DFT results

V5Mo3 intermetallic (space group No. 123); r²SCAN; unit cell volume (Z = 1) 112.6 Å³
Mo2Cu3Ni3 intermetallic (space group No. 187); PBEsol; conventional cell volume (Z = 1) 95.87 Å³
NaCl-type ScO; r2SCAN+rVV10; cell volume 87.04 Å³; number of formula units Z 4
TiCoIrAl intermetallic (space group No. 93); MACE-MPA-0 (machine-learned potential); volume of the unit cell 217.7 Å³; number of formula units Z 4
ytterbium ruthenium oxide (YbRu2O6) (space group No. 162); r²SCAN; unit cell volume 108.8 Å³; number of atoms in the cell 9
ordered Mg0.8Zn0.2O (space group No. 12); PBEsol; conventional cell volume (20 atoms) 188.5 Å³; volume per atom 9.424 Å³
NaCl-type SnS; PET-MAD-S 1.6 (machine-learned potential); cell volume 197.9 Å³; number of formula units Z 4
PbTiSe3 (space group Pm-3m); PET-MAD-S 1.6 (machine-learned potential); cell volume V (Z = 1) 124.2 Å³
GaZr3Sn3NbTe4 (space group No. 5); r²SCAN; volume of the unit cell (48 atoms) 1118 Å³
Zr4HfTaMo2C8 (space group No. 12); r²SCAN; volume of the conventional unit cell 382.0 Å³; number of atoms in the cell 32; volume per atom 11.94 Å³
Cd2HgS2Se (space group No. 1); PET-OMat-S+D3(BJ) (machine-learned potential); cell volume (12 atoms) 276.0 Å³
scandium oxide (Sc6O) (space group No. 162); optB88-vdW; volume of the unit cell 143.6 Å³; number of formula units Z 1; volume per atom 20.52 Å³
lead hafnium sulfide (PbHfS3) (space group No. 161); PBEsol; conventional cell volume (hexagonal axes, Z = 6) 700.5 Å³; volume per atom 23.35 Å³
Ti3SnC (space group Pm-3m); HSE06; volume of the conventional unit cell 74.39 Å³; number of formula units Z 1
tin magnesium oxide (Sn2MgO3) (space group No. 31); r²SCAN; volume of the unit cell (12 atoms) 229.6 Å³
Li3In2Bi2 intermetallic (space group No. 12); vdW-DF; unit cell volume 376.7 Å³; number of formula units Z 2; volume per atom 26.90 Å³
barium iridium arsenide (BaIrAs) (space group No. 198); r2SCAN+rVV10; unit cell volume 296.3 Å³; number of formula units Z 4; volume per atom 24.69 Å³
Sc2Co4BCSi2 (space group No. 38); PBEsol; cell volume V (20 atoms) 223.4 Å³
YSiI (space group No. 164); r2SCAN+rVV10; unit cell volume 164.6 Å³; number of atoms in the cell 6; volume per atom 27.43 Å³
MnPtNi2 (space group Pmm2); PBE; cell volume (Z = 1) 51.76 Å³; volume per atom 12.94 Å³
CaPtMnSi2 (space group I-4m2); optB88-vdW; cell volume (Z = 2) 166.6 Å³
Al2PAs (space group No. 156); PET-OMAD-S (machine-learned potential); volume of the unit cell 86.54 Å³; number of formula units Z 1
cubic HgTe (space group No. 216); PBEsol+D3; unit cell volume 267.1 Å³; number of formula units Z 4
Ca2Eu2Sb2O (space group No. 139); r2SCAN+rVV10; volume of the conventional unit cell 369.6 Å³; number of atoms in the cell 14